Computed values

Crystal; Space group; Case; Theory; Remark; Result
YFe2Al2C; P4/mmm; -; DFT (r2SCAN); -; compression modulus 126 GPa
monoclinic HfO2; P21/c; Sr on Hf's site next to interstitial F; DFT (r2SCAN); "Sr_Hf–F_i(-1) can rearrange into a lower defect; the host may rearrange around Sr_Hf–F_i(-1); Sr_Hf–F_i can rearrange into a lower defect; the host may rearrange around Sr_Hf(0); F_i can rearrange into a lower defect"; complex binding energy for (Sr_{Hf}-F_{i})′ formed from Sr_{Hf}^× + F_{i}′ (energy released on pairing) 2.37 eV
Ca2BiTaO6; Cmc21; -; DFT (r2SCAN); -; "m_h* (∥ c) 2.3 m0; m*_h,b 7.8 m0; m_h* (∥ a) 18 m0"
tetragonal La2Pd4AuSb3; No. 115; -; DFT (r2SCAN); -; "bare Drude plasma energy 3.58 eV; smallest principal Drude plasma energy ħω_p 2.25 eV; lowest plasmon energy ħω_pl 11.87 eV; absorptance averaged over the solar spectrum in the opaque limit 47 %; light transmittance τ_v of a 10 nm layer 31 %; width of the energy range where the principal components of Re ε differ in sign 0.00 eV"
monoclinic Ag2CdGeTe2Se2(100) slab; No. 5; -; r2SCAN+rVV10; -; surface energy γ 0.33 J/m^2
trigonal BaCaPd2Zn2; No. 164; -; DFT (r2SCAN); -; "magnitude of the Ca quadrupole coupling constant 0.076 MHz; highest Ca NQR frequency 0.016 MHz; principal component of the electric field gradient at the palladium site 4.05 ×10²¹ V/m²; η of the EFG at Pd 0.00; magnitude of the Pd quadrupole coupling constant 64.7 MHz; highest Pd NQR frequency 19.4 MHz"
tetragonal LaAg5F8; No. 119; -; DFT (r2SCAN); -; "4d orbital population per Ag atom (occupied states) 9.9; DOS-weighted average of E − E_VBM over occupied Ag 4d states -1.31 eV; 5d orbital population per La atom (occupied states) 0.9; DOS-weighted average of E − E_VBM over occupied La 5d states -4.32 eV; 4f orbital population per La atom (occupied states) 0.2; DOS-weighted average of E − E_VBM over occupied La 4f states -3.51 eV"
tetragonal La4Si2O7Se3; No. 141; -; DFT (r2SCAN); -; "high-frequency relative permittivity 5.16; ε_ion 12.8; refraction index 2.27; birefringence 0.025; sub-gap reflectivity R 0.151; electronic polarizability volume 38.7 Å³ per formula unit"
rhombohedral Sr4MgIn2; No. 166; -; DFT (r2SCAN); -; "interband contribution to ε_2 at 0.5 eV 46; interband contribution to ε_2 at 0.75 eV 32; interband contribution to ε_2 at 1 eV 17; interband contribution to ε_2 at 1.25 eV 15; interband contribution to ε_2 at 1.5 eV 21; interband contribution to ε_2 at 2 eV 14"
monoclinic LiNiO2; No. 12; -; r2SCAN+U; -; net magnetic moment μ 0.00 μ_B/atom
KNaCuSi4O10; P-1; -; DFT (r2SCAN); -; net magnetic moment μ 0.06 μ_B/atom
Li2ReCl6; R-3; -; r2SCAN+rVV10; -; maximum local spin moment 2.070 μ_B
Ba2CaPd3O6; Fmmm; holes; r2SCAN + SOC; -; "Seebeck coefficient α for a doping density of 1e+18/cm³ at 900 K 753 μV/K; Seebeck coefficient α for a doping density of 1e+19/cm³ at 900 K 560 μV/K; Seebeck coefficient α for a doping density of 1e+20/cm³ at 900 K 361 μV/K; Seebeck coefficient α for a doping density of 1e+21/cm³ at 900 K 157 μV/K"
Hf2Fe2Si2C; C2/m; -; DFT (r2SCAN); -; bulk modulus 162 GPa
monoclinic CsSi(P2O7)F; No. 4; -; DFT (r2SCAN); -; "high-frequency relative permittivity 2.35; ε_ion 3.35; refraction index 1.53; birefringence 0.017; sub-gap reflectivity R 0.044; electronic polarizability volume 13.0 Å³ per formula unit"
orthorhombic GdGaO3(110) grown on rhombohedral ZnPtF6(01-12); -; -; r2SCAN+rVV10 with HSE06 band edges; 4f levels left out; "valence band lineup (GdGaO3 measured from ZnPtF6) 0.28 eV; conduction band lineup (GdGaO3 measured from ZnPtF6) 1.83 eV"